First-principles data

[DFT (r2SCAN)] Hf₅Al₂C₃(01-12) in R-3m, terminated by Al over Hf, Hf, C and HfC: tensile surface stress averaged over directions = 1.6 N/m
[hybrid DFT (HSE06)] silver hollandite (AgMn₄O₈): theoretical gap of one spin = 3.29 eV
[r²SCAN shifted to the HSE06 gap] CsZn₄SbO₇ in P6₃mc: refractive index at 589 nm (across c) = 2.03, refractive index at 589 nm (along c) = 2.05
[DFT (PBEsol)] CrRhPd₆ in P4/mmm (remark: doubtful): volume = 14.2 Å³/atom
[r²SCAN+rVV10 with HSE06 band edges] AgI (110) [F-43m]/La₂Hf₂O₇ (110) [Fd-3m] interface: valence offset (film less substrate) = 1.58 eV, conduction offset (film less substrate) = -2.05 eV
[DFT (r2SCAN)] TiPd₂Pt in Amm2: colour CIELAB (L*) = 83, colour CIELAB (a*) = 1, colour CIELAB (b*) = -1, colour CIELAB (C*) = 2
[DFT (r2SCAN)] ScGa in Pm-3m: formation energy = -0.63 eV/atom
[hybrid DFT (HSE06)] Cs₂AgPbCl₆ in I4/m, neutral Ag-on-Cl antisite defect, 40-atom supercell, referenced to the pure elements (remark: doubtful: it includes the strain energy of another functional's geometry): formation energy = 0.43 eV
[r²SCAN+rVV10 with HSE06 band edges] LaInGeS4 in P21, Fe on Ge's site: transition level above valence band (+1/0) = 0.32 eV, transition level below conduction band (+1/0) = 1.85 eV, transition level above valence band (0/-1) = 0.42 eV, transition level below conduction band (0/-1) = 1.75 eV, transition level above valence band (-1/-2) = 1.55 eV, transition level below conduction band (-1/-2) = 0.62 eV
[DFT (PBEsol)] tetragonal SrHfO3 in I4/mcm: volume = 13.5 Å³/atom
[LAK] BaLaTi₂N₅ in P4/mmm, +1.5% [001] uniaxial strain: density of states within about 0.2 eV of the Fermi level = 0.543 states/eV per atom, energy relative to the unstrained cell = 1.912 meV/atom, uniaxial stress, positive in tension = 3.112 GPa
[HSE06 + SOC] AlAs0.875P0.125/GaAs0.75P0.25 on AlAs(001): electron barrier from the first layer into the second = 0.082 eV, hole barrier from the first layer into the second = -0.566 eV, theoretical first layer's gap = 1.951 eV, theoretical second layer's gap = 1.468 eV
[r²SCAN + SOC] Fe₄Co₂SnSi in P-4m2: orbital moments (spins along c, Co) = 0.049 μB, orbital moments (spins along a, Co) = 0.052 μB
[rSCAN] Mg₄Pd₃In in P4/mmm (remark: doubtful: it includes the strain energy of another functional's geometry): formation energy = -0.58 eV/atom
[DFT (r2SCAN)] LaIrGe₃(001) in I4mm, terminated by La over Ge: work function = 2.61 eV
[DFT (r2SCAN)] Y₂Pt₃CuSi₄ in P-4m2: interband ε2 (3 eV) = 10, interband ε2 (5 eV) = 8.3
[DFT (r2SCAN)] NbCo₄Al₅ in P4/mmm: volume = 12.4 Å³/atom
[DFT (r2SCAN)] Sc₃Zn₂Al in P4/mmm: net magnetic moment = 0.00 μB/atom
[hybrid DFT (HSE06)] Cd₂₃PtSe₂₄ in C2/m: theoretical band gap = 1.04 eV
[r²SCAN+rVV10] Cu₂SbBr₆ in C2/m: net magnetic moment = 0.11 μB/atom
[DFT (r2SCAN)] KTlBiF₆(041) in Cmmm: surface energy = 0.26 J/m2
[DFT (r2SCAN)] RbK₂ReO₄ in I-4: lowest optical phonon at the zone centre (negative if imaginary) = 79.86 cm⁻¹, mean electronic relative permittivity = 2.942, long-wavelength refractive index (mean over directions) = 1.715, birefringence (extraordinary less ordinary index) = -0.071
[DFT (r2SCAN)] Sc₄Ru₂NiGa in R-3m, substitutional Y impurity at the Sc site (next to 3 Ga, 1 Ni, 4 Ru and 6 Sc), sublattice concentration 1/16: lattice constant a = 4.569 Å, lattice constant c = 22.42 Å, mean distance from the doped site to its 14 nearest neighbours = 3.051 Å, change in volume per atom = 1.412 %
[DFT (r2SCAN)] CaAu2Ge2 in I4/mmm: colour CIELAB (L*) = 73, colour CIELAB (a*) = -1, colour CIELAB (b*) = -9, colour CIELAB (C*) = 9